DFT results

| compound | symmetry | case | method | remark | result | experiment |
|---|---|---|---|---|---|---|
| monoclinic Cu₂Au₈Zn | C2/m | - | r²SCAN | - | ε2^inter(0.5 eV) 68; ε2^inter(0.75 eV) 29; ε2^inter(1 eV) 11; ε2^inter(1.25 eV) 5.9; ε2^inter(1.5 eV) 3.8; ε2^inter(2 eV) 5.1 | - |
| MoPd4Ag | Pmmm | +2.4% biaxial strain in the (010) plane, other dimensions held | r²SCAN | - | average distance from each atom to its closest neighbor 2.721 Å; smallest first-neighbour distance of molybdenum 2.705 Å; longest Mo–neighbour distance in the first coordination sphere 2.831 Å | - |
| orthorhombic ZnNiVO₄ | Imma | - | r2SCAN+U | - | width of the fully spin-polarized energy window below the VBM 1.05 eV; energy separation between the spin-up and spin-down conduction band minima 0.73 eV | - |
| tetragonal La₂Ir₄Ge₃As | P4̄m2 | - | r²SCAN | - | elastic stiffness constant C11 249 GPa; elastic stiffness constant C12 115 GPa; elastic stiffness constant C13 122 GPa; elastic stiffness constant C33 249 GPa; elastic stiffness constant C44 71.7 GPa; elastic stiffness constant C66 59.3 GPa | - |
| triclinic FeGaO₃ | P1 | - | HSE06 | - | maximum absolute site-projected moment within Fe spheres 3.95 Bohr magnetons; maximum absolute site-projected moment within O spheres 0.24 Bohr magnetons | FeGaO3 (Pc2_1n, Pna21): ordered moment 4.5 μB (for Fe, Fe2 site) |
| NaGaO2 | R-3m | +2% biaxial strain in the (0001) plane | LDA | - | theoretical VBM–CBM gap 3.15 eV | - |
| PdNi3Ga3Al | R3 | neutral Al vacancy, 32-atom cell, from the pure elements | BEEF-vdW | doubtful: it includes the strain energy of another functional's geometry | formation energy 2.42 eV | - |
| SrRhSi2 | P21/m | - | r²SCAN | - | shear modulus 59.0 GPa; modulus of elasticity 148 GPa; transverse contraction ratio 0.26; ρ_calc 5.31 g/cc; bulk modulus −V(∂P/∂V) 102 GPa; universal elastic anisotropy (AU) 0.41 | - |